DFT results

LiCuO2 (C2/m), temperature: 300; r2SCAN+U; lattice thermal conductivity along the most conductive direction at 300 K (BTE, r2SCAN+U) 33.03 W/m-K; average κ<sub>L</sub> at 300 K without isotope scattering (r2SCAN+U, phonon BTE) 15.65 W/m-K; Γ<sub>4ph</sub>/Γ<sub>total</sub> of heat-carrying phonons at 300 K (r2SCAN+U, BTE) 15.5 %; phonon mean free path at 50% cumulative lattice thermal conductivity at 300 K (BTE, r2SCAN+U) 15.8 nm; r2SCAN+U phonon thermal conductivity in the a direction at 300 K from Boltzmann transport theory 6.16 W/m-K; r2SCAN+U phonon thermal conductivity in the b direction at 300 K from the Boltzmann transport equation 33.03 W/m-K